Computed values

At the LAK level, chalcopyrite ZnGeSb2 shows a hole mass (harmonic mean over directions) of 0.058 m_e.

According to r2SCAN, PbHgSeTe in Cm (remark: doubtful: the gap is so narrow that the bands may be inverted) has a hole mass (harmonic mean over directions) of 0.205 m_e.

According to PBEsol, B4NPAs2 in No. 115 (remark: doubtful: the gap is so narrow that the bands may be inverted) has a hole mass (harmonic mean over directions) of 0.275 m_e.

At the rVV10 level, Mg2HgI4 in R-3m shows a hole mass (harmonic mean over directions) of 1.841 m_e, a shear modulus (Hill average) of 9.15 GPa, a Young's modulus (Hill average) of 23.37 GPa, an elastic constant C11 of 40.59 GPa and an elastic constant C12 of 13.24 GPa.